Computed values

| crystal | space group | method | result |
|---|---|---|---|
| orthorhombic BeSiN2 | Pna21 | HSE06 | unit-cell volume (16 atoms) 132.5 Å³ |
| InK₂NaP₂ | Ibam | r2SCAN+rVV10 | unit cell volume 644.6 Å³; number of atoms in the cell 24 |